Compound & Space group & Case & Functional & Remark & Formation energy with the Fermi level at midgap [eV] \\
\hline
Mg2TeS & P3m1 & Te on S's site, in the growth that favours it most & r2SCAN+rVV10 with HSE06 band edges & Its formation energy is below zero at every Fermi level, so either the crystal takes up this defect in bulk, or a competing phase that would limit it isn't listed & -0.35 \\
YCuSe2 & #10 & Br replacing Se, lattice site 2m, (x, y, z) = (0.25, 0, 0.67), growth environment most conducive to this defect & r2SCAN with HSE06 band edges & further charges may be stable & 0.93 \\